| Crystal | Space group | Method | Result |
|---|---|---|---|
| NiMnSeTe | P3m1, #156 | AM05 | unit-cell volume (4 atoms) 70.07 Å³; volume per atom 17.52 Å³ |
| TiWNb2C4 | R3m, #160 | PET-OMAD-S (machine-learned potential) | unit-cell volume (hexagonal axes, 24 atoms) 252.8 Å³ |